DFT results

formula; space group; functional; remark; net magnetic moment [μB/formula unit]
GaTeI; R3m, #160; r2SCAN meta-GGA; -; 0.00
MgSnP2O8; C2/m, #12; r2SCAN meta-GGA; -; 0.00
C14 Laves phase Fe2Ti; -; r2SCAN meta-GGA; doubtful; 3.33
gadolinium oxytelluride; I4/mmm, #139; HISS; other calculations of this phase find no net moment; 14.0
Mn3SiGe; R-3m, #166; SCAN+rVV10; another spin order may be lower; 7.90
Bi4Sb3Br21; R-3, #148; r2SCAN+rVV10; -; 0.00
Gd3NCl6; Cm, #8; r2SCAN+rVV10; the magnetic order is undecided; 7.0
Zn3Rh2Sm; P6/mmm, #191; r2SCAN+rVV10; 4f moments left out; 0.00
iron diboride; P6/mmm, #191; DFT (PBEsol); -; 0.64
WTa3Te2; Pmma, #51; r2SCAN+rVV10; -; 0.00
Co12BaB6; R-3m, #166; r2SCAN meta-GGA; -; 10.23
TaHSe; R-3m, #166; rev-vdW-DF2; -; 0.00
CoNi5Cu4; P4/mmm; DFT (PBEsol); another spin order may be lower; 2.89
NaSr7Zn8O16; Cm; r2SCAN meta-GGA; the magnetic order is undecided; 0.77
Pa2Rb3S5Cl2; I4/mmm, #139; r2SCAN+rVV10; -; 0.00
BeNi4Ge; P4/mmm, #123; r2SCAN meta-GGA; -; 0.00
Ca4GeSi; Cmmm, #65; r2SCAN meta-GGA; -; 0.00
bismuth magnesium titanate; R3, #146; r2SCAN meta-GGA; -; 0.00
IrMnSrO6; P312, #149; r2SCAN+U; -; 0.00
cubic spinel zinc indate; -; r2SCAN0; -; 0.00
Co2Te3; R-3, #148; PBE+D2; other calculations of this phase find no net moment; 0.53
beta-FeKSiO4; -; r2SCAN+U+rVV10; -; 0.00
Ni5Si; Pmmn; r2SCAN meta-GGA; another spin order may be lower; 1.70
Co3Ni2; R-3m; r2SCAN meta-GGA; -; 6.95
FeS; P4/nmm; DFT (PBEsol); "not the ground state; doubtful: it relaxed to a cell whose proportions differ from the given one's by over 8%"; 1.19
CaNiGe2; Cmcm; r2SCAN meta-GGA; -; 0.00
MnMgTe2; P-3m1, #164; DFT (PBE); not the ground state; 4.99
MnScO3; P21/c, #14; DFT (PBEsol); not the ground state; 4.00
InRe3N6; P6322; r2SCAN meta-GGA; -; 0.00
Sn7Zn6Cu2MoAs16; P-4, #81; r2SCAN+rVV10; the magnetic order is undecided; 1.37
sodium ferrate(V); I-42m, #121; r2SCAN+U; -; 0.00
MnCd3S2Se2; C2/m, #12; r2SCAN meta-GGA; another spin order may be lower; 5.00